First-principles data

r2SCAN+DMFT at 600 K with a fixed double counting predicts that YFe4Al8 [I4/mmm] (double counting: fixed, bands: r2scan, kelvin: 600) has a magnetic-ion contribution to the states at the poorer edge of the DMFT gap (0 if there is no gap or a wide band sets it) of 0.00 % and an electronic heat capacity coefficient by DMFT of 113 mJ/(mol K²). DFT-PBEsol predicts that MoSi2C3 [I-4m2] has a lowest zone-centre optic mode frequency (negative when imaginary) of 159.9 cm^-1, a mean linear expansion coefficient α at 300 K of 0.661 ×10⁻⁶ K⁻¹, a heat-capacity-weighted average of the mode Grüneisen parameters at 300 K of 0.175, an isobaric heat capacity at 300 K of 99.84 J/(mol K) and a standard entropy at 298.15 K of 92.28 J/(mol K).